monoclinic BeBr4GaTl (P21/m) by r2SCAN+rVV10 shifted to the HSE06 gap → long-wavelength refractive index 2.12, ε_inf 4.47, n at 589 nm 2.20, optical birefringence (λ → ∞) 0.080, birefringence value (Δn) at λ = 589 nm 0.090, Abbe number 18
triclinic C15H17N3O2S (P-1) by r2SCAN+rVV10 → E_above_hull 244 meV per atom, cohesive energy (E_coh) 4.79 eV atom⁻¹, density 1.45 g/cm3
monoclinic Ag2CdSSnTe3 (Cm), holes by HSE06+SOC → maximum PF/τ at 300 K 11 ×10¹⁰ W/(m K² s), maximum PF/τ at 600 K 30 ×10¹⁰ W/(m K² s), maximum PF/τ at 900 K 47 ×10¹⁰ W/(m K² s)
monoclinic C2N4OY2 (C2/c) by r2SCAN meta-GGA → Y phonon band center 172 1/cm, C phonon band center 878 1/cm, O phonon band center 408 1/cm, N phonon band center 585 1/cm
tetragonal Hf2IrNi2 (P4/mbm) by r2SCAN meta-GGA → spectral width of the hyperbolic regime 0.00 eV, mean ε2 over 800–2500 nm (interband only, no Drude term) 38
monoclinic Au2Cs2Se4Th (C2/m) by r2SCAN+SOC → r2SCAN-calculated gap including spin-orbit effects 1.24 eV
B1 MgSe by r2SCAN meta-GGA → DOS effective mass m_d* of the conduction band 0.66 m₀, 300 K effective density of conduction-band states N_C 1.3e+19 cm^-3, energy difference between the first and second conduction bands 2.03 eV, effective mass (holes) 0.83 m₀, hole DOS mass m_dh 3.6 m₀, effective density of states in the valence band at 300 K 1.7e+20 cm^-3
hexagonal Ge2PdSn3Y3 (P-62m) by r2SCAN meta-GGA → Y 4d partial density of states at the Fermi level per eV per Y atom 0.69, Pd 4d partial density of states at the Fermi level per eV per Pd atom 0.25, Sn 5s partial density of states at the Fermi level per eV per Sn atom 0.10, Sn 5p partial density of states at the Fermi level per eV per Sn atom 0.33, Ge 4s partial density of states at the Fermi level per eV per Ge atom 0.073, Ge 4p partial density of states at the Fermi level per eV per Ge atom 0.32